Simulation summary

Boltzmann equation in PET-OMAD (on a structure that the potential relaxed and DFT didn't) gives ScSiAsS2 [Pmn2_1, orthorhombic] (temperature: 300) a κ-weighted median phonon MFP (MLIP, BTE, 300 K) of 47.5 nm.
Boltzmann equation in PET-MAD (on a structure that the potential relaxed and DFT didn't) predicts that Th2AsO3 [C2/m, monoclinic] (temperature: 300) has a κ-weighted median phonon MFP (MLIP, BTE, 300 K) of 20.6 nm.
Boltzmann equation in PET-MAD (on a structure that the potential relaxed and DFT didn't) gives SrZn2N2 [P-3m1, trigonal] (temperature: 300, grain: 50) a κ-weighted median phonon MFP (MLIP, BTE, 300 K) of 27.1 nm and an average lattice thermal conductivity at room temperature for a grain size of 50 nm (BTE, machine-learning potential) of 5.4 W m⁻¹ K⁻¹.
Boltzmann equation in PET-MAD (on a structure that the potential relaxed and DFT didn't) gives rutile-type ZnF2 (temperature: 300) a κ-weighted median phonon MFP (MLIP, BTE, 300 K) of 10.6 nm.